First-principles data

| compound | space group | functional | volume per atom [Å^3/atom] |
|---|---|---|---|
| Hf2Ge2Te5Se | P3m1 | r2SCAN+rVV10 | 29.1 |